Computed values

## LiN3 [R-3m]
PET-OMat-S (machine-learned potential) results
unit cell volume (hexagonal axes, Z = 3): 135.1 Å³

## TaMoS3Se [P3m1]
HSE06+D3(BJ) results
unit cell volume: 108.1 Å³
number of formula units Z: 1

## Y2FeAlO6 [P4/mmm]
PET-OMat-S (machine-learned potential) results
conventional cell volume (10 atoms): 105.3 Å³

## lithium titanium iodide (Li2TiI6) [P-31m]
vdW-DF-C09 results
cell volume: 270.8 Å³
number of atoms in the cell: 9